{"compound": "Pd2Ta", "space_group": "No. 71", "method": "Ziman's formula (on r2SCAN's electron-phonon coupling, with PBEsol's spin-orbit correction)", "d ln ρe-ph/dT at T = 300 K (r2SCAN, SOC-corrected where applicable) [% per K]": 0.351}
{"compound": "Mg2HfZr2", "space_group": "I4/mmm", "method": "Ziman's formula (on r2SCAN's electron-phonon coupling, with PBEsol's spin-orbit correction)", "d ln ρe-ph/dT at T = 300 K (r2SCAN, SOC-corrected where applicable) [% per K]": 0.357}
{"compound": "HfTiMoC3", "space_group": "R-3m", "system": "spin-orbit: if heavy", "method": "Ziman's formula (on r2SCAN's electron-phonon coupling, with PBEsol's spin-orbit correction)", "d ln ρe-ph/dT at T = 300 K (r2SCAN, SOC-corrected where applicable) [% per K]": 0.498}
{"compound": "TaMo7", "space_group": "Immm", "method": "Ziman's formula (on r2SCAN's electron-phonon coupling, with PBEsol's spin-orbit correction)", "d ln ρe-ph/dT at T = 300 K (r2SCAN, SOC-corrected where applicable) [% per K]": 0.381}